DFT results

Task: estimate the WC result for Zr2S [P6_3/mmc] (under uniaxial strain of +1.5% in the [0001] direction).
Answer: electronic DOS in a window of about ±0.2 eV centered on the Fermi energy 0.511 states/eV per atom